Simulation summary

When hexagonal YbNi₂H₇ (#191) is calculated with r²SCAN, the ρ_calc is 7.22 g/cm^3, the formation energy with respect to competing phases is 144 meV atom⁻¹, the cohesion energy is 2.96 eV atom⁻¹ and the density of states at the Fermi energy is 0.30 per eV per atom. We ran r²SCAN on hexagonal Ti₂CdB₂ (#187) and found that its ρ_calc is 5.95 g/cm^3, its cohesion energy is 5.24 eV atom⁻¹ and its density of states at the Fermi energy is 0.39 per eV per atom.